According to anisotropic Eliashberg theory in PBEsol, Sc$_3$GaO (Pm-3m, cubic) has a superconducting temperature by anisotropic Eliashberg theory of 0.0 K.
According to PBE, LiRuGe (P4/nmm, tetragonal) has a largest atomic moment of 0.26 μB, a magnetisation of 0.07 T, a size of the spin polarisation at Fermi level of 0.0 % and a lead of parallel spins over the best other order of 0.4 meV per magnetic atom.
According to r2SCAN, LaZnGaO$_4$ (I-4, tetragonal) has a density of 5.78 g/cm³, an energy above competing phases of 135 meV/atom and a cohesive energy of 5.25 eV/atom.
According to PBEsol, TiCuAl (I4mm, tetragonal) has a bulk modulus of 133 GPa.
Experimentally, BeTe (F-43m) has a band gap of 2.8 eV (zinc blende, 300 K, indirect, optical reflection). According to GW (G₀W₀@LDA), BeTe (F-43m, cubic) has a theoretical band gap of 2.76 eV.
At the PET-OMat-S (machine-learned potential) level, Mo4AlSe8 (R3m) (remark: doubtful) shows a lowest optical phonon at the zone centre (negative if imaginary) of 86.81 cm⁻¹.
According to HSE06, Lu$_4$In$_2$O$_9$ (C2/m, monoclinic) has a magnetic moment of 0.00 μB per atom.
At the PBE+D3(BJ) level, a sheet of WMoS2Te2 (Cm) (1 layer) shows a cleavage energy of 0.69 J/m².
At the PBE0@PBE level, Ge$_3$SO$_6$ (Cmcm, orthorhombic) (at 1 GPa) shows a theoretical smallest direct gap of 4.709 eV.
According to r2SCAN+D4, PSI$_3$ (P2$_1$/m, monoclinic) has a density of 3.89 g/cm³.
At the PBE+D3(BJ) level, a two-dimensional structure of BiSbTe$_3$ (R3m, rhombohedral) (1 layer) shows a cleavage energy of 0.46 J/m².
At the PBEsol level, ordered Mg$_{0.5}$Zn$_{0.5}$S (Cm, monoclinic) shows a static dielectric constant of 7.8.
At the r2SCAN+rVV10 level, MoCl$_2$F (C2/m, monoclinic) shows a density of 3.81 g/cm³, an energy above competing phases of -15 meV/atom and a cohesive energy of 4.10 eV/atom.
According to r2SCAN, of the electrons alone, at long wavelengths, HfOBr$_2$ (Immm, orthorhombic) has a refractive index of 1.975 and a birefringence of 0.249.
At the r2SCAN+rVV10 level, Cs$_2$Tl$_4$Se$_3$ (C2/m, monoclinic) shows a volume of 36.4 Å³ per atom.
According to r2SCAN, Gd$_2$Rh$_6$B (R3m, rhombohedral) has a density of 10.88 g/cm³, an energy above competing phases of 86 meV/atom, a cohesive energy of 5.83 eV/atom and a states at Fermi level of 0.73 per eV per atom.